DFT results

Crystal; Space group; Method; Result
Sc₃Se₅; C2, monoclinic; r²SCAN+rVV10; "conventional cell volume (128 atoms) 3053 Å³; volume per atom 23.85 Å³"
KGdPdO₃; C2/m, monoclinic; r2SCAN meta-GGA; "conventional cell volume 361.9 Å³; number of formula units Z 4"
SrCo₉Pb₂; P4/mbm, tetragonal; GGA-PBE; "conventional cell volume 354.5 Å³; number of atoms in the cell 24"
Na2Zn2BiAs; P-4m2; HSE06 hybrid DFT; conventional cell volume (Z = 1) 142.5 Å³
AcPt₂In₄; Pnma, orthorhombic; GGA-PBEsol; conventional cell volume (28 atoms) 624.4 Å³
Li₅Ti₃O₈; C2, monoclinic; r2SCAN meta-GGA; "conventional cell volume 1137 Å³; number of formula units Z 8; volume per atom 8.880 Å³"
PuGe₃; P4/mmm, tetragonal; GGA-PBEsol; "conventional cell volume 72.65 Å³; number of formula units Z 1"
hexagonal Ag₂O; -; DFT-LDA; "conventional cell volume (Z = 1) 39.29 Å³; volume per atom 13.10 Å³"
LuCuHgAs₂; P3m1, trigonal; PET-MAD-S 1.6 (machine-learned potential); conventional cell volume (Z = 1) 109.3 Å³
LaAcCoAlO₆; P4/nmm, tetragonal; r2SCAN meta-GGA; "conventional cell volume 223.4 Å³; number of formula units Z 2; volume per atom 11.17 Å³"
Sr₂CuRuO₆; P4/mbm, tetragonal; r2SCAN meta-GGA; "conventional cell volume 235.8 Å³; number of atoms in the cell 20"
InGa5N3Sb3; Cm; DFT-LDA; conventional cell volume (24 atoms) 464.1 Å³
MgHfPd₂; Cmmm, orthorhombic; SevenNet-l3i5 (machine-learned potential); conventional cell volume (8 atoms) 145.2 Å³
Cs₂SnF₆; Fm3̄m, cubic; GGA-PBE; "conventional cell volume 837.0 Å³; number of formula units Z 4; volume per atom 23.25 Å³"
CaTi2O4-type MgCr₂O₄; -; MS2; "conventional cell volume 260.1 Å³; number of atoms in the cell 28; volume per atom 9.290 Å³"
FeSi-type CrSi; -; SevenNet-0 (machine-learned potential); conventional cell volume (8 atoms) 97.03 Å³
ordered Cd₀.₂₅Hg₀.₂₅Zn₀.₅S; Cm, monoclinic; Stillinger-Weber (force field); "conventional cell volume 355.9 Å³; number of atoms in the cell 16; volume per atom 22.24 Å³"
LaSi2NbO8; I-4m2; PET-OMat-S (machine-learned potential); "conventional cell volume (24 atoms) 292.7 Å³; volume per atom 12.20 Å³"
CaBr₂O₄; C2/m, monoclinic; r2SCAN meta-GGA; "conventional cell volume 223.3 Å³; number of atoms in the cell 14"
CeCuAs₂; P4/nmm, tetragonal; r2SCAN meta-GGA; "conventional cell volume 159.0 Å³; number of formula units Z 2"
KI₅O₁₃; C2, monoclinic; GGA-PBEsol; "conventional cell volume 609.5 Å³; number of formula units Z 2"
Sc₃PtGa₃Ge₂; P6̄2m, hexagonal; r2SCAN meta-GGA; conventional cell volume (9 atoms) 157.0 Å³
PdTe2; P-3m1; r²SCAN+rVV10; conventional cell volume (3 atoms) 73.66 Å³
SiP₂O₇NH₃; P3, trigonal; r²SCAN+rVV10; "conventional cell volume 133.0 Å³; number of atoms in the cell 14"
Hf₄TaN₄; I4/m, tetragonal; TM; "conventional cell volume 222.7 Å³; number of atoms in the cell 18"
Ga₂Te₃; Cm, monoclinic; r2SCAN meta-GGA; "conventional cell volume 322.9 Å³; number of formula units Z 2"
MgSb₂O₆; P4̄2₁m, tetragonal; SCAN; "conventional cell volume 206.3 Å³; number of formula units Z 2"
CsI₃; Pnma, orthorhombic; r2SCAN meta-GGA; "conventional cell volume (Z = 4) 799.8 Å³; volume per atom 49.99 Å³"
ordered Ba₀.₅Sr₀.₅TiO₃; Fm3̄m, cubic; GGA-PBEsol; "conventional cell volume 486.4 Å³; number of atoms in the cell 40"
Ti₃Mo₃AgCu; R3, rhombohedral; r2SCAN meta-GGA; "conventional cell volume (hexagonal axes) 372.0 Å³; number of atoms in the cell 24"
Ga₃AlN₄; Cm, monoclinic; GGA-PBEsol; "conventional cell volume 178.2 Å³; number of formula units Z 2"
theta-Ni2Si; P63/mmc; DFT-LDA; conventional cell volume (Z = 2) 62.28 Å³